Formula  Space group  Method  Result
tetragonal DyCuSb2  P4/nmm  r²SCAN  average partial charge on dysprosium by Bader partitioning 1.59 e; average partial charge on copper by Bader partitioning -0.10 e; average partial charge on antimony by Bader partitioning -0.74 e
orthorhombic Ba2CrN3  Cmcm  r²SCAN  average partial charge on barium by Bader partitioning 1.40 e; average partial charge on chromium by Bader partitioning 1.68 e; average partial charge on nitrogen by Bader partitioning -1.49 e
monoclinic K5TcO6  C2/m  r²SCAN  average partial charge on potassium by Bader partitioning 0.83 e; average partial charge on technetium by Bader partitioning 2.70 e; average partial charge on oxygen by Bader partitioning -1.14 e
tetragonal Ag2GaBSe4  I-4  r²SCAN  average partial charge on silver by Bader partitioning 0.35 e; average partial charge on gallium by Bader partitioning 1.06 e; average partial charge on boron by Bader partitioning 0.85 e; average partial charge on selenium by Bader partitioning -0.65 e
tetragonal C8H8Br2CoN4  I4_122  r²SCAN+rVV10  average partial charge on cobalt by Bader partitioning 1.25 e; average partial charge on carbon by Bader partitioning 0.55 e; average partial charge on nitrogen by Bader partitioning -1.34 e; average partial charge on hydrogen by Bader partitioning 0.13 e; average partial charge on bromine by Bader partitioning -0.67 e
cubic Fe7RhN2  Fm-3m  r²SCAN  average partial charge on iron by Bader partitioning 0.55 e; average partial charge on rhodium by Bader partitioning -0.80 e; average partial charge on nitrogen by Bader partitioning -1.54 e
Bi3InO6  R-3  r²SCAN  average partial charge on bismuth by Bader partitioning 1.90 e; average partial charge on indium by Bader partitioning 1.96 e; average partial charge on oxygen by Bader partitioning -1.28 e
tetragonal NaTlCaF6  P4_2nm  r²SCAN  average partial charge on sodium by Bader partitioning 0.91 e; average partial charge on thallium by Bader partitioning 1.95 e; average partial charge on calcium by Bader partitioning 1.69 e; average partial charge on fluorine by Bader partitioning -0.76 e